Calculated properties

Within DFT (r2SCAN), LaNbO4 (space group I41/a) is found to have a unit-cell volume (24 atoms) of 339.6 Å³. Within DFT (PBEsol), MoTa2V (space group Fm-3m) is found to have a unit-cell volume (16 atoms) of 254.6 Å³. Within DFT (PBE), CoMo (space group Pm-3m) is found to have a unit-cell volume (Z = 1) of 27.02 Å³. Within EAM (force field), PdAu3 (space group Fm-3m) is found to have a unit-cell volume (Z = 4) of 266.4 Å³. wulfenite (PbMoO4) (space group I41/a) was studied in r²SCAN+rVV10, where its unit-cell volume equals 352.6 Å³, its number of atoms in the cell equals 24 and its volume per atom equals 14.69 Å³. Within hybrid DFT (HSE06), Ba4F4Na4SSe3 (space group I4mm) is found to have a unit-cell volume of 764.9 Å³, a number of formula units Z of 2 and a volume per atom of 23.90 Å³. Within DFT (r2SCAN), BO4Pa (space group I41/amd) is found to have a unit-cell volume of 262.8 Å³ and a number of atoms in the cell of 24. Within revTPSS, AlBSb2 (space group P-4m2) is found to have a unit-cell volume (4 atoms) of 94.07 Å³. cubic perovskite O3SnSr was studied in SG4, where its unit-cell volume equals 67.17 Å³, its number of formula units Z equals 1 and its volume per atom equals 13.43 Å³. KSi2 (space group P-3m1) was studied in optB86b-vdW, where its unit-cell volume equals 75.54 Å³, its number of atoms in the cell equals 3 and its volume per atom equals 25.18 Å³. PtS7SeSn3 (space group R3m) was studied in DFT (PBEsol), where its unit-cell volume (hexagonal axes) equals 828.5 Å³, its number of formula units Z equals 3 and its volume per atom equals 23.01 Å³. Within DFT (r2SCAN), K4NdPt4 (space group I4/m) is found to have a unit-cell volume of 613.8 Å³, a number of atoms in the cell of 18 and a volume per atom of 34.10 Å³. CNTi4V2 (space group P-3m1) was studied in MACE-MPA-0 (machine-learned potential), where its unit-cell volume (8 atoms) equals 104.6 Å³. Ir2TaZr5 (space group P-4m2) was studied in DFT (PBEsol), where its unit-cell volume (8 atoms) equals 149.3 Å³ and its volume per atom equals 18.67 Å³. Within DFT (r2SCAN), ClCs2F5NaSb (space group I4mm) is found to have a unit-cell volume (20 atoms) of 417.2 Å³ and a volume per atom of 20.86 Å³. Within DFT (r2SCAN), Na5Ir4O12 (space group P-1) is found to have a unit-cell volume of 253.9 Å³ and a number of atoms in the cell of 21. Within hybrid DFT (HSE06), C4HfSiZr2 (space group P3m1) is found to have a unit-cell volume (8 atoms) of 117.6 Å³ and a volume per atom of 14.70 Å³. C14H15AlBCl4NO2 (space group P-1) was studied in r²SCAN+rVV10, where its unit-cell volume (Z = 2) equals 864.1 Å³. Pd3PtGe2Ga2 (space group Pm) was studied in SevenNet-l3i5 (machine-learned potential), where its unit-cell volume (Z = 1) equals 133.2 Å³. Within DFT-LDA, Mg2SSe (space group Cm) is found to have a unit-cell volume of 577.2 Å³ and a number of formula units Z of 6. VW3 (space group Immm) was studied in MACE-MPA-0 (machine-learned potential), where its unit-cell volume equals 124.1 Å³ and its number of atoms in the cell equals 8. Within PET-OMAD-S (machine-learned potential), ordered Sc0.75Al0.25N (space group Pmmn) is found to have a unit-cell volume (16 atoms) of 167.2 Å³. Within HISS, Ag2GeTe4Zn (space group I-42m) is found to have a unit-cell volume of 486.8 Å³ and a number of formula units Z of 2. Within DFT (r2SCAN), LuNbO4 (space group Cmcm) is found to have a unit-cell volume (24 atoms) of 373.3 Å³ and a volume per atom of 15.55 Å³.